First-principles data

We ran r2SCAN+rVV10 shifted to the HSE06 gap on C10H10Br4I2N2O2U (space group No. 2) and found that its lowest photon energy with direct absorption coefficient α_dir ≥ 1 μm⁻¹ is 3.64 eV, its computed absorption onset relative to the band gap is 0.13 eV, its lowest photon energy with direct absorption coefficient α_dir ≥ 10 μm⁻¹ is 3.83 eV, its optical absorption coefficient for vertical transitions at a wavelength of 589 nm is 0.00 per μm and its ideal solar cell efficiency for a 0.5 μm thick absorber with direct absorption only is 0.8 %.
We ran hybrid DFT (HSE06) on a defect pair of Zr substituting for Ga and Ti substituting for Ga in monoclinic gallia (remark: shallow levels aren't counted) and found that its highest stable charge state is 2 e and its minimum stable charge is 1 e.
We ran r2SCAN+U on Cu3LaBa2O6 (space group No. 123) and found that its barium electric field gradient (Vzz) is 13.8 ×10²¹ V/m², its Ba-site field-gradient asymmetry parameter is 0.00, its magnitude of the Ba quadrupole coupling constant is 78.5 MHz, its highest Ba NQR frequency is 39.3 MHz, its lanthanum electric field gradient (Vzz) is -11.3 ×10²¹ V/m² and its La-site field-gradient asymmetry parameter is 0.00.
We ran r2SCAN+rVV10 on Y5Ge2Sb2 (space group No. 64) and found that its germanium electric field gradient (Vzz) is 4.93 ×10²¹ V/m², its Ge-site field-gradient asymmetry parameter is 0.01, its magnitude of the Ge quadrupole coupling constant is 23.4 MHz, its highest Ge NQR frequency is 3.90 MHz, its antimony electric field gradient (Vzz) is -4.11 ×10²¹ V/m² and its Sb-site field-gradient asymmetry parameter is 0.64.
We ran hybrid DFT (HSE06) on SrGeAs2O8 (space group No. 12) and found that its computed minimum direct band gap is 5.095 eV.
When Al2FeMn (space group No. 123) is calculated with DFT (r2SCAN), the Fermi-level DOS projected onto Mn 3d orbitals (per eV per Mn atom) is 0.51, the Fermi-level DOS projected onto Fe 3d orbitals (per eV per Fe atom) is 0.70 and the Fermi-level DOS projected onto Al 3p orbitals (per eV per Al atom) is 0.23.
When Zn2Cu4Sr3 (space group No. 12) is calculated with DFT (r2SCAN), the interband imaginary permittivity ε″ at 3 eV is 4.4 and the interband imaginary permittivity ε″ at 5 eV is 3.8.
We ran r2SCAN with HSE06 band edges on the S self-interstitial in NaKS (space group No. 62) (remark: further charges may be stable) and found that its number of unpaired electrons in the 0 charge state is 0.00 and its number of unpaired electrons in the -1 charge state is 1.
When HfPuRb2Te4 (space group No. 10) is calculated with r2SCAN+rVV10, the Fermi-level DOS projected onto Pu 6d orbitals (per eV per Pu atom) is 0.29, the Fermi-level DOS projected onto Pu 5f orbitals (per eV per Pu atom) is 2.28, the Fermi-level DOS projected onto Hf 5d orbitals (per eV per Hf atom) is 0.86, the Fermi-level DOS projected onto Te 5s orbitals (per eV per Te atom) is 0.003 and the Fermi-level DOS projected onto Te 5p orbitals (per eV per Te atom) is 0.070.
We ran r2SCAN+U on MgTiW(PO4)3 (space group Cc) and found that its distance to the convex hull is 35 meV atom⁻¹ and its density ρ is 3.98 g cm⁻³.
We ran r2SCAN+rVV10 on Rh2SbTe2 (space group No. 194) and found that its nearest-neighbour bond length d(Rh–Te) is 2.66 angstrom and its nearest-neighbour bond length d(Rh–Sb) is 2.67 angstrom.
When Sc3P2Te (space group No. 194) is calculated with PBEsol with spin–orbit coupling, the ħω_max is 43 meV.